Computed values

| Formula | Space group | Theory | Bulk modulus K [GPa] |
|---|---|---|---|
| MnMoCo₆Ga₄ | I4/mmm, No. 139 | SevenNet-0 (machine-learned potential) | 176 |